Compound & Symmetry & Method & Result \\
\hline
βII-Li₃VO₄ & - & LDA & cell volume (Z = 2) 161.6 Å³ \\
Ba₂Al₂O₅ & C2/m & r²SCAN & unit cell volume 254.1 Å³; number of atoms in the cell 18 \\
KAsF6 & R-3 & LDA & volume of the conventional unit cell (hexagonal axes, Z = 3) 295.2 Å³ \\
KBaSb & P63/mmc & GGA-PBEsol & cell volume V (Z = 2) 224.4 Å³; volume per atom 37.40 Å³ \\
Bi₇Ge₈SbTe₂₀ & P3m1 & r2SCAN+D4 & conventional cell volume (36 atoms) 1130 Å³ \\
Ca₂NH & P3̄m1 & HISS+SOC & cell volume V 65.20 Å³; number of formula units Z 1; volume per atom 16.30 Å³ \\
Ga₂Al₂BP₅ & R3m & PET-OMat-S+D3(BJ) (machine-learned potential) & unit cell volume (hexagonal axes) 553.2 Å³; number of formula units Z 3; volume per atom 18.44 Å³ \\
Sn₂Te₂Se & R3̄m & r2SCAN+rVV10 & unit cell volume (hexagonal axes, Z = 3) 446.7 Å³ \\